DFT results

Task: estimate the r2SCAN with HSE06 band edges result for Cr on Ge's site in zinc-blende GeSi (F-43m).
Answer: number of unpaired electrons in the 0 charge state 2 and number of unpaired electrons in the -1 charge state 3

Task: estimate the r2SCAN+rVV10 with HSE06 band edges result for Cr on Mo's site in 3R-MoSeS (R3m).
Answer: number of unpaired electrons in the 0 charge state 0.00, number of unpaired electrons in the -1 charge state 1 and number of unpaired electrons in the -2 charge state 2

Task: estimate the r2SCAN with HSE06 band edges result for a Mg-on-Sr antisite defect in MgSr2H6 (P-3m1).
Answer: number of unpaired electrons in the +2 charge state 0.00, number of unpaired electrons in the 0 charge state 0.00, number of unpaired electrons in the -1 charge state 1 and number of unpaired electrons in the -2 charge state 0.00

Task: estimate the r2SCAN with HSE06 band edges result for the Li self-interstitial in Al3LiCs2F12 (R-3m) (remark: further charges may be stable).
Answer: number of unpaired electrons in the +1 charge state 0.00 and number of unpaired electrons in the 0 charge state 1